Calculated properties

Calculations on the (110) face of orthorhombic Cu₂S₃Si in No. 36 (5.4-Å-thick slab) with HSE06+BSE yield a binding energy of the first direct exciton of 0.992 eV and an optical gap (lowest bright exciton) of 1.475 eV. Calculations on rhombohedral AgCoS₂ in No. 166 with r²SCAN yield an rms vibrational amplitude of silver in the c direction at 298 K of 0.079 Å, a u_rms,⊥c(Ag, 298 K) of 0.184 Å, an rms vibrational amplitude of cobalt in the c direction at 298 K of 0.074 Å, a u_rms,⊥c(Co, 298 K) of 0.067 Å, an rms vibrational amplitude of sulfur in the c direction at 298 K of 0.077 Å and a u_rms,⊥c(S, 298 K) of 0.077 Å. With PET-OMAD-S (machine-learned potential), we obtain for tetragonal Cu₂GaZr in No. 123 a lowest zone-center optical phonon frequency (negative if imaginary) of 86.60 cm-1. With r²SCAN, we obtain for CaY2Al2 in P4/mbm an electric field gradient V_zz at Al of 1.99 ×10²¹ V/m², an electric field gradient asymmetry η at the aluminum nucleus of 0.45, a magnitude of the Al quadrupole coupling constant of 7.04 MHz and a max. NQR freq. (Al) of 2.04 MHz. Calculations on tetragonal NbPd₄ in No. 87 (ε_biax = -1% in the (001) plane) with r²SCAN yield a lowest zone-center optical phonon frequency (negative if imaginary) of 133.0 cm-1. Calculations on monoclinic GeN₃P in No. 4 with r²SCAN yield a modulus of rigidity of 94.5 GPa, a Young's modulus of 225 GPa, a Poisson coefficient of 0.19, a volumetric mass density of 4.05 g/cm3, a bulk modulus (K) of 117 GPa and a universal anisotropy index A^U of 0.61. With r²SCAN, we obtain for Ag2ZnAl in P2/m an ω_p of 7.89 eV, a root mean square (RMS) electron velocity on the Fermi surface of 12.1 ×10⁵ m/s, a ρλ of 10.1 ×10⁻¹⁶ Ω m², a minimum plasma frequency of 7.69 eV, a maximum plasma energy ħω_p of 8.13 eV and a figure of merit ρλ along the optimal transport axis of 9.69 ×10⁻¹⁶ Ω m². Calculations on orthorhombic Mo₃Nb₂Ta in No. 65 with MACE-MPA-0 (machine-learned potential) yield a lowest zone-center optical phonon frequency (negative if imaginary) of 116.9 cm-1.